Within r2SCAN with HSE06 band edges, a Nb atom occupying a Ti lattice site (NbTi) in TiSn2O4 [P42/mbc] is found to have a number of unpaired electrons per defect of charge +1 of 0.00, a number of unpaired electrons per defect of charge 0 of 1 and a number of unpaired electrons per defect of charge -1 of 0.00.

HfCuZnSn [Pmmm] was studied in DFT-r2SCAN, where its plasma frequency equals 5.08 eV, its root-mean-square Fermi velocity equals 7.56 ×10⁵ m/s, its product of resistivity and mean free path equals 15.3 ×10⁻¹⁶ Ω m², its lowest free-carrier plasma energy equals 4.96 eV, its maximum Drude plasma frequency equals 5.30 eV and its product of bulk resistivity and mean free path (ρ0λ) along the optimal axis equals 13.9 ×10⁻¹⁶ Ω m².

In3Ga2B2N7 [R3m] was studied in DFT-r2SCAN, where its lowest q = 0 optical phonon frequency ν_opt (minus sign if imaginary) equals -180.4 cm^-1.

CsMo3Se3 [P63/m] was studied in HSE06 with spin–orbit coupling, where its conductivity-to-relaxation-time ratio (undoped, a direction, 300 K) equals 0.0058 ×10¹⁸ per Ω m s, its conductivity-to-relaxation-time ratio (undoped, a direction, 600 K) equals 0.012 ×10¹⁸ per Ω m s, its conductivity-to-relaxation-time ratio (undoped, a direction, 900 K) equals 0.020 ×10¹⁸ per Ω m s, its σcc/τ at zero doping and T = 300 K equals 180 ×10¹⁸ per Ω m s, its σcc/τ at zero doping and T = 600 K equals 210 ×10¹⁸ per Ω m s and its σcc/τ at zero doping and T = 900 K equals 220 ×10¹⁸ per Ω m s.

AgI4 [P1] was studied in r2SCAN+rVV10, where its effective mass of electrons equals 0.71 m₀.

Within HSEsol+SOC, IrCuAl2 [Cmme] is found to have a density of states within about 0.4 eV of the Fermi energy of 0.066 states/eV per atom.

Within DFT-r2SCAN, chalcopyrite copper indium sulfide [I-42d] (at 1.5 gigapascals) is found to have a lowest q = 0 optical phonon frequency ν_opt (minus sign if imaginary) of 70.79 cm^-1.

Within DFT-HSE06, RbCoSe2 [I-4m2] is found to have a lowest q = 0 optical phonon frequency ν_opt (minus sign if imaginary) of 70.42 cm^-1.

PbH3BCl5NSi [P21/m] was studied in r2SCAN+rVV10, where its effective mass of electrons equals 0.91 m₀.

Ba2NiCuP2 [P-6m2] was studied in DFT-r2SCAN, where its reflectance (λ = 450 nm) equals 25 %, its reflectance (λ = 550 nm) equals 33 %, its reflectance (λ = 633 nm) equals 35 % and its reflectance (λ = 650 nm) equals 35 %.

Cu3(TeO3)2F2 [C2/m] was studied in r2SCAN+U+rVV10, where its average atomic basin volume of copper from Bader analysis equals 11.0 Å³, its average atomic basin volume of tellurium from Bader analysis equals 18.9 Å³, its average atomic basin volume of oxygen from Bader analysis equals 13.7 Å³ and its average atomic basin volume of fluorine from Bader analysis equals 16.3 Å³.

rutile SnO2 [P42/mnm] was studied in derived from the RPA on formation and cohesion (on r2SCAN's orbitals), where its RPA-calculated energy of formation per atom of oxygen equals -2.93 eV.

Sr2AgAu7 [P-4m2] was studied in DFT-r2SCAN, where its DOS(EF) equals 0.39 per eV per atom.

Mg2Ag3Zn2 [C2/m] was studied in DFT-r2SCAN, where its plasma frequency equals 7.20 eV, its root-mean-square Fermi velocity equals 11.7 ×10⁵ m/s, its product of resistivity and mean free path equals 11.7 ×10⁻¹⁶ Ω m², its lowest free-carrier plasma energy equals 6.28 eV, its maximum Drude plasma frequency equals 7.87 eV and its product of bulk resistivity and mean free path (ρ0λ) along the optimal axis equals 10.1 ×10⁻¹⁶ Ω m².

HfSSe [P3m1] (at 8 gigapascals) was studied in r2SCAN+D3(BJ)+SOC (remark: doubtful: the gap is so narrow that the bands may be crossed or inverted), where its calculated lowest direct bandgap equals 1.040 eV.

Holes in Ba2Ge5Si3O18 [P-6] was studied in HSE06 with spin–orbit coupling, where its peak τ-scaled power factor σS²/τ at 300 K equals 10 ×10¹⁰ W/(m K² s), its peak τ-scaled power factor σS²/τ at 600 K equals 14 ×10¹⁰ W/(m K² s) and its peak τ-scaled power factor σS²/τ at 900 K equals 15 ×10¹⁰ W/(m K² s).